{"formula": "Ni6PdO8", "sg": "Fm-3m", "xc": "r2SCAN+U", "formation energy from the elements [eV/atom]": -1.1}
{"formula": "Na2CeAcSe4", "sg": "P2/m", "xc": "r2SCAN+rVV10", "formation energy from the elements [eV/atom]": -2.0}
{"formula": "Ag2CdSnTe3S", "sg": "Cm, No. 8", "xc": "DFT-HSE06", "formation energy from the elements [eV/atom]": -0.3}
{"formula": "D022 TiAl3", "sg": "I4/mmm", "xc": "MACE-MPA-0 (a learned potential that was trained on PBE), at its own relaxed structure and not DFT's", "formation energy from the elements [eV/atom]": -0.4, "experiment": "formation enthalpy -145.6 kJ/mol (300 K)"}
{"formula": "Cu3Ni(OH)6Br2", "sg": "R-3m, No. 166", "xc": "r2SCAN+U", "formation energy from the elements [eV/atom]": -1.0}
{"formula": "YMgGa4", "sg": "Immm", "xc": "DFT-r2SCAN", "formation energy from the elements [eV/atom]": -0.4}
{"formula": "BaCuB2O5", "sg": "C2", "xc": "DFT-PBE", "formation energy from the elements [eV/atom]": -2.2}
{"formula": "Mg6Ag2Ga", "sg": "Immm", "xc": "DFT-r2SCAN", "formation energy from the elements [eV/atom]": -0.1}
{"formula": "CoNi4Cu3 intermetallic", "sg": "Cmm2, No. 35", "xc": "DFT-r2SCAN", "remark": "doubtful: it includes the strain energy of another functional's geometry", "formation energy from the elements [eV/atom]": 0.1}
{"formula": "CuNi4S8", "sg": "F-43m", "xc": "DFT-r2SCAN", "formation energy from the elements [eV/atom]": -0.4}
{"formula": "Fe3Co4Zn intermetallic", "sg": "P4/mmm, No. 123", "xc": "DFT-r2SCAN", "formation energy from the elements [eV/atom]": -0.1}
{"formula": "La4NiBi2 intermetallic", "sg": "I4/mmm, No. 139", "xc": "r2SCAN+rVV10", "formation energy from the elements [eV/atom]": -0.8}
{"formula": "HfTaW intermetallic", "sg": "Imma, No. 74", "xc": "DFT-r2SCAN", "formation energy from the elements [eV/atom]": -0.1}
{"formula": "NaBa2PuO6 (sodium barium plutonium oxide)", "sg": "Fm-3m, No. 225", "xc": "DFT-r2SCAN", "formation energy from the elements [eV/atom]": -2.8}
{"formula": "Mg3Zr2O7 (magnesium zirconium oxide)", "sg": "Cmcm, No. 63", "xc": "DFT-r2SCAN", "formation energy from the elements [eV/atom]": -3.2}
{"formula": "C11H9F2NO2", "sg": "P-1", "xc": "r2SCAN+rVV10", "formation energy from the elements [eV/atom]": -0.4}
{"formula": "C16H20Gd2O20S2", "sg": "P-1, No. 2", "xc": "r2SCAN+rVV10", "formation energy from the elements [eV/atom]": -1.0}
{"formula": "Na2LiCdCl5 (sodium lithium cadmium chloride)", "sg": "Cmc21, No. 36", "xc": "DFT-r2SCAN", "formation energy from the elements [eV/atom]": -1.8}
{"formula": "Ba3Fe2S6 (barium iron sulfide)", "sg": "I4/mmm, No. 139", "xc": "optPBE-vdW", "remark": "not the ground state", "formation energy from the elements [eV/atom]": -1.5}
{"formula": "lanthanum tetraboride", "sg": "P4/mbm, No. 127", "xc": "DFT-PBE", "formation energy from the elements [eV/atom]": -0.6}
{"formula": "Ti2TaIr intermetallic", "sg": "Ama2, No. 40", "xc": "DFT-r2SCAN", "formation energy from the elements [eV/atom]": -0.6}
{"formula": "ZrNi6Ga", "sg": "P4/mmm", "xc": "DFT-r2SCAN", "formation energy from the elements [eV/atom]": -0.4}
{"formula": "Mg3Pd2Ag3 intermetallic", "sg": "P-62m, No. 189", "xc": "DFT-HSE06", "remark": "doubtful: it includes the strain energy of another functional's geometry", "formation energy from the elements [eV/atom]": -0.4}
{"formula": "Mo2PtCo intermetallic", "sg": "Pmm2, No. 25", "xc": "DFT-PBEsol", "formation energy from the elements [eV/atom]": -0.2}